Within optB88-vdW, GeBiSbS4 (I-4m2) is found to have a unit cell volume of 347.7 Å³, a number of formula units Z of 2 and a volume per atom of 24.84 Å³.
the nickel boride NiB (Pnma) was studied in DFT-LDA, where its conventional cell volume equals 61.20 Å³, its number of formula units Z equals 4 and its volume per atom equals 7.650 Å³.
Rh3Ag4 intermetallic (I4/mmm) was studied in r²SCAN, where its unit cell volume equals 220.1 Å³ and its number of formula units Z equals 2.
Nb2Mo3 intermetallic (C2/m) was studied in PET-OMat-S (machine-learned potential), where its unit cell volume equals 166.9 Å³ and its number of formula units Z equals 2.
LiFr2SbBr6 (Fm-3m) was studied in r2SCAN+rVV10, where its unit cell volume (Z = 4) equals 1348 Å³.
the palladium zinc boride Pd6Zn2B (Fm-3m) was studied in r²SCAN, where its volume of the unit cell equals 505.4 Å³ and its number of formula units Z equals 4.
Within MACE-MPA-0+D3(BJ) (machine-learned potential), SnSSe (Cc) is found to have a conventional cell volume (Z = 4) of 334.0 Å³.
PbO (P63mc) was studied in r2SCAN+rVV10, where its unit cell volume (Z = 4) equals 154.3 Å³ and its volume per atom equals 19.28 Å³.
Within r²SCAN, Ta2NbMo2Rh intermetallic (I4/mmm) is found to have a conventional cell volume of 394.6 Å³ and a number of formula units Z of 4.
TiSiO4 (C2) was studied in MACE-MPA-0 (machine-learned potential), where its unit cell volume equals 438.8 Å³ and its number of formula units Z equals 4.
Within r2SCAN+U+rVV10, Cr3TeI7 (P3m1) is found to have a conventional cell volume of 359.3 Å³, a number of formula units Z of 1 and a volume per atom of 32.66 Å³.
Zr3TiO8 (P-43m) was studied in MACE-MPA-0 (machine-learned potential), where its conventional cell volume equals 136.1 Å³ and its number of formula units Z equals 1.
the sodium indium iodide NaIn2I3 (Immm) was studied in SevenNet-0 (machine-learned potential), where its unit-cell volume equals 489.0 Å³ and its number of atoms in the cell equals 12.
Ga4P3As (Amm2) was studied in GFN1-xTB (tight binding), where its unit cell volume equals 365.2 Å³ and its number of formula units Z equals 2.
Within MACE-MPA-0 (machine-learned potential), Sc2InGaO6 (R3) is found to have a conventional cell volume (hexagonal axes) of 353.4 Å³, a number of formula units Z of 3 and a volume per atom of 11.78 Å³.
Ge5Si (Imm2) was studied in DFT-LDA, where its unit cell volume equals 265.9 Å³ and its number of atoms in the cell equals 12.
U3Ni3Sn4 intermetallic (I-43d) was studied in r²SCAN, where its conventional cell volume (Z = 4) equals 841.2 Å³.
Within SevenNet-0 (machine-learned potential), the barium zinc copper phosphide BaZnCu2P2 (P-3m1) is found to have a unit cell volume of 109.5 Å³ and a number of formula units Z of 1.
Rb2SiP2 (Ibam) was studied in HSEsol, where its volume of the conventional unit cell equals 578.4 Å³ and its number of atoms in the cell equals 20.
TiFe2In (P4/mmm) was studied in DFT-LDA, where its volume of the conventional unit cell equals 52.16 Å³ and its number of atoms in the cell equals 4.
the calcium iridium tin antimonide CaIr4Sn2Sb10 (P1) was studied in r2SCAN+rVV10, where its unit cell volume equals 405.8 Å³ and its number of formula units Z equals 1.
BiRhF6 (R-3) was studied in r²SCAN, where its unit cell volume (hexagonal axes) equals 353.5 Å³ and its number of formula units Z equals 3.
Within GGA-PBEsol, HfAgGa2 intermetallic (P4/mmm) is found to have a unit cell volume of 67.26 Å³ and a number of formula units Z of 1.
Within r²SCAN, Ni3Ag2Cu2 intermetallic (C2/m) (remark: doubtful) is found to have a unit cell volume (14 atoms) of 177.5 Å³.
Within MACE-MPA-0 (machine-learned potential), the lanthanum indium germanide La2InGe (Amm2) is found to have a volume of the conventional unit cell of 238.6 Å³ and a number of formula units Z of 2.
Zn3BN3 (I-43m) was studied in r²SCAN, where its cell volume V equals 644.0 Å³ and its number of formula units Z equals 8.
Cu5Zn2Ga intermetallic (I4/mmm) was studied in r²SCAN, where its unit cell volume (Z = 2) equals 196.6 Å³.
the cerium molybdenum oxide Ce2MoO6 (I-42m) was studied in PET-OMat-S (machine-learned potential), where its unit-cell volume (Z = 2) equals 289.8 Å³.
Within GGA-PBEsol, Ge4SSeTe2 (R3m) (remark: doubtful: it relaxed to a cell whose proportions differ from the given one's by over 8%) is found to have a cell volume V (hexagonal axes) of 548.9 Å³, a number of formula units Z of 3 and a volume per atom of 22.87 Å³.
Mg4RhCd intermetallic (P4/mmm) was studied in HSE, where its unit cell volume (Z = 1) equals 114.1 Å³.
the gallium sulfide GaS (R-3m) was studied in DFT-LDA, where its conventional cell volume (hexagonal axes, Z = 6) equals 249.9 Å³ and its volume per atom equals 20.83 Å³.
PdCuAg5Au intermetallic (Fmm2) was studied in r²SCAN, where its cell volume V equals 522.1 Å³ and its number of formula units Z equals 4.